| compound | symmetry | system | method | result |
|---|---|---|---|---|
| NbMn2C2 | R-3m | double counting: fixed, bands: pbesol, kelvin: 600 | PBEsol+DMFT at 600 K with a fixed double counting | magnetic ions' share of the states at the poorer edge of the gap by DMFT, taken as 0 if there is no gap or a wide band sets it 0.00 % |
| La5Pt2 | C2/c | (11-1) surface | r²SCAN | work function 2.79 eV |